First-principles data

compound & space group & case & method & result \\
\hline
BaAg2Te2 & P-3m1 & - & r²SCAN+rVV10 & distance to the next valence band 0.00 eV \\
BaNi$_2$Ga$_9$ & P6/mmm & - & r²SCAN & colour CIELAB (L*) 86; colour CIELAB (a*) -1; colour CIELAB (b*) 1; colour CIELAB (C*) 1 \\
rhombohedral antimony telluride & R$\bar{3}$m & ε_[1$\bar{1}$00] = -0.8%, uniaxial & rVV10 & lowest optical phonon at the zone centre (negative if imaginary) 45.52 cm⁻¹ \\
uranium(IV) silicate & I4$_1$/amd & - & r²SCAN+U & electrons per atom (filled shells, O 2p) 4.9; band centre from the valence band top (filled shells, O 2p) -4.31 eV \\